First-principles data

## fcc Pd
WC results
volume of the conventional unit cell: 58.58 Å³
number of atoms in the cell: 4

## hexagonal Pt5Sn in P63/mcm
r2SCAN results
unit cell volume: 191.8 Å³
number of atoms in the cell: 12